First-principles data

formula, space group, system, method, remark, net magnetic moment [μB per atom]
monoclinic calcium magnesium cadmium oxide Ca3MgCdO5, Cm, -, r2SCAN, -, 0.00
La2Ni2Au, Cmmm, -, r2SCAN, -, 0.00
cubic Mn-Sn compound Mn3Sn, Fm-3m, -, r2SCAN, -, 0.84
trigonal lithium zinc iron fluoride LiZnFeF6, P321, -, r²SCAN+U, -, 0.00
rhombohedral calcium scandium carbide CaScC, R3m, -, r2SCAN, -, 0.00
rhombohedral calcium cobalt titanium oxide CaCoTi2O6, R3, -, r²SCAN+U, -, 0.00
monoclinic C1 Eu2 Fe2 Ge2, C2/m, -, r2SCAN, -, 1.96
DyInO3, P63cm, -, HSE06, 4f moments left out, 0.00
PbOsF6, R-3, -, r²SCAN-L, -, 0.25
Mg3MoN4, C2, -, r2SCAN, -, 0.00
orthorhombic Mn-Ni-Ga compound MnNi5Ga6, Immm, +1% biaxial strain in the (001) plane, HSE06, not the ground state; doubtful: it relaxed to a cell whose proportions differ from the given one's by over 8%, 0.37
monoclinic lithium iron oxide LiFe21O32, C2, -, r²SCAN+U, -, 0.46
trigonal rubidium lithium uranium bromide Rb3Li2UBr9, P-3m1, -, r²SCAN+U, -, 0.13
orthorhombic niobium cobalt phosphide NbCo3P2, Amm2, -, PBEsol, -, 0.21
Ga3W2Mo2Se11, C2, -, r²SCAN+rVV10, -, 0.00
alpha-argentic fluoride, -, -, r2SCAN, -, 0.00